## Ni5Pt6V (Cmmm)
r²SCAN results
principal component of the electric field gradient at the vanadium site: 1.40 ×10²¹ V/m²
asymmetry parameter of the electric field gradient at V: 0.52
V quadrupolar coupling constant C_Q (absolute value): 1.76 MHz
highest pure quadrupole resonance frequency of vanadium: 0.366 MHz

## SrAl4 (I4/mmm), on the lattice of SrMg4
PBEsol results
ρ_0λ along c: 9.337 10⁻¹⁶ Ω m²

## double perovskite Ba2DyNbO6, holes
r2SCAN+SOC results
S (300 K, doping 1e+18 cm⁻³): 751 μV K⁻¹
S (300 K, doping 1e+19 cm⁻³): 553 μV K⁻¹
S (300 K, doping 1e+20 cm⁻³): 356 μV K⁻¹
S (300 K, doping 1e+21 cm⁻³): 168 μV K⁻¹

## CH3NH3InI3 (Pm)
r2SCAN+rVV10 results
ε″ (interband, 3 eV): 1.9
ε″ (interband, 5 eV): 3.1

## Hf3O4 (P2/m)
r²SCAN results
formation energy per atom: -3.19 eV atom⁻¹

## ZrIrAl (Pnma)
r²SCAN results
principal component of the electric field gradient at the zirconium site: 4.94 ×10²¹ V/m²
asymmetry parameter of the electric field gradient at Zr: 0.11
Zr quadrupolar coupling constant C_Q (absolute value): 21.0 MHz
highest pure quadrupole resonance frequency of zirconium: 6.29 MHz
principal component of the electric field gradient at the aluminum site: -1.40 ×10²¹ V/m²
asymmetry parameter of the electric field gradient at Al: 0.59

## Pm-3m TmTl(100) on Pnma SrHfO3(010)
r2SCAN+rVV10 results
minimum atom–atom distance between film and substrate: 2.25 Å
interfacial dipole: 1.76 eV

## MoN4Zr4 (I4/m), -0.75% biaxial strain in the (001) plane
r²SCAN results
a: 7.018 Å
c-axis length: 4.603 Å
D_calc: 7.571 g/cm3
mean nearest-neighbour (NN) spacing: 2.212 Å
minimum distance from Zr to its nearest neighbors: 2.211 Å
distance from Zr to its farthest first-shell neighbor: 2.302 Å

## As2LaP3 (P2_1/m), vacancy on the La sublattice
r2SCAN with HSE06 band edges results
trap level E_t − E_v (0/-): 0.02 eV
trap depth E_c − E_t (0/-): 0.07 eV
trap level E_t − E_v (-/2-): 0.08 eV
trap depth E_c − E_t (-/2-): 0.01 eV

## In2Pd3Zr (P-3m1)
r²SCAN results
nearest-neighbour Pd–In distance: 2.78 Å
nearest-neighbour Zr–Pd distance: 2.83 Å

## Au7Sb3 (Immm)
r²SCAN results
G-modulus: 19.3 GPa
Young's modulus (Y): 54.4 GPa
Poisson's ratio ν: 0.41
D_calc: 13.3 g/cm3
B: 101 GPa
universal elastic anisotropy index: 12

## Ba3Ca4Sr2 (C2/m)
r²SCAN results
G-modulus: 6.9 GPa
Young's modulus (Y): 17.5 GPa
Poisson's ratio ν: 0.26
D_calc: 2.57 g/cm3
B: 12.0 GPa
universal elastic anisotropy index: 1.4